DFT results

r²SCAN gives MnTi2N2 (space group P4/nmm) (element: Ti) an average screening-induced shift of the titanium 2p3/2 level of -0.24 eV.